DFT results

- ordered Cs0.5Rb0.5TlCl3 in F-43m, cubic: PET-OMat-S (machine-learned potential) unit cell volume 1440 Å³, number of atoms in the cell 40
- Pb(OH)2 (plumbous hydroxide) in Cmc21, orthorhombic: r2SCAN+rVV10 unit cell volume 242.4 Å³, number of formula units Z 4, volume per atom 12.12 Å³
- CuCl2 (copper dichloride) in I-42d, tetragonal: r2SCAN+rVV10 unit cell volume (Z = 4) 274.9 Å³
- PdV2S6 (palladium vanadium sulfide) in P-31m, trigonal: DFT-r2SCAN unit cell volume 173.2 Å³, number of formula units Z 1
- Sc-Zr-Re compound Sc17Zr18Re in P312, trigonal: DFT-PBEsol unit cell volume 806.0 Å³, number of atoms in the cell 36, volume per atom 22.39 Å³
- NiZn2 in Cmcm: DFT-r2SCAN unit cell volume (Z = 4) 146.6 Å³
- FeCoPt2B2 (iron cobalt platinum boride) in Fmm2, orthorhombic: PET-OMat-S (machine-learned potential) unit cell volume 262.9 Å³, number of atoms in the cell 24
- rock-salt sodium hydride: HSEsol unit cell volume (8 atoms) 109.1 Å³, volume per atom 13.64 Å³
- Sc9Ti3Mo8Ge4Si12 in Pm: DFT-r2SCAN unit cell volume (Z = 1) 580.7 Å³
- ZrIn2 in I41/amd: DFT-r2SCAN unit cell volume (Z = 8) 531.4 Å³
- MgSnH3 in Cmcm: DFT-PBEsol unit cell volume (20 atoms) 240.5 Å³, volume per atom 12.02 Å³
- Hg4S2SeTe in P-4m2: DFT-HSE06 unit cell volume 232.5 Å³, number of atoms in the cell 8, volume per atom 29.06 Å³